Formula & Symmetry & Method & Result \\
\hline
TiSnAs₂S₂ & Imm2 & DFT-PBE & cell volume V (Z = 2) 244.3 Å³ \\
IrOF₄ & C222₁ & r²SCAN+rVV10 & cell volume 303.4 Å³; number of formula units Z 4; volume per atom 12.64 Å³ \\
HgAlTlSnBr₄ & Cm & DFT-PBEsol & volume of the conventional unit cell (Z = 2) 484.5 Å³ \\
Bi₂Sb₄O₈S & P1̄ & DFT (LDA) & unit cell volume 256.4 Å³; number of atoms in the cell 15; volume per atom 17.10 Å³ \\
LiAg₂Bi & Fm3̄m & PBE+D3(BJ) & volume of the conventional unit cell 314.3 Å³; number of atoms in the cell 16 \\
spinel zinc cobaltite & - & DFT-r2SCAN & volume of the conventional unit cell 523.6 Å³; number of formula units Z 8; volume per atom 9.350 Å³ \\
Li₄BaP₂ & R3̄m & DFT-r2SCAN & unit cell volume (hexagonal axes) 401.5 Å³; number of formula units Z 3; volume per atom 19.12 Å³ \\
cadmium & Fm3̄m & AM05 & cell volume V (4 atoms) 83.02 Å³ \\
KRbWCl6 & F-43m & DFT-PBEsol & conventional cell volume 930.7 Å³; number of formula units Z 4; volume per atom 25.85 Å³ \\
Ti₂Mo₄Ga₃C₃ & C2/c & DFT-r2SCAN & volume of the conventional unit cell 637.0 Å³; number of formula units Z 4; volume per atom 13.27 Å³ \\
MnIr2Al4 & R-3m & r²SCAN+rVV10 & unit-cell volume (hexagonal axes, 21 atoms) 311.4 Å³ \\
YSeF & P63/mmc & AM05 & cell volume (6 atoms) 107.6 Å³ \\